Computed values

compound	symmetry	functional	energy above hull (E_hull) [meV atom⁻¹]	crystal binding energy relative to isolated atoms [eV/atom]	density [g/cm3]	ΔEf with SOC [eV/atom]
Ca₂TiSn₂O₈	C2/m	r²SCAN	63	5.59	4.74	-2.652